Simulation summary

Ac3GaSi3 (Imm2) by r2SCAN -> total spin magnetization with SOC 0.99 μB per formula unit
monoclinic Cs₅Sb₂Br₁₂ (C2/m, monoclinic) by r2SCAN+rVV10 -> total spin magnetization with SOC 0.89 μB per formula unit
La6CuSn2 (P-62m) by r2SCAN -> total spin magnetization with SOC 1.45 μB per formula unit
tetragonal La₁₂InSn₃ (P4/mmm, tetragonal) by r2SCAN -> total spin magnetization with SOC 0.50 μB per formula unit
Tl6PaCl12 (R-3) by r2SCAN+rVV10 -> total spin magnetization with SOC 0.99 μB per formula unit
LaRh2IrB (P4/mmm) by r2SCAN -> total spin magnetization with SOC 0.00 μB per formula unit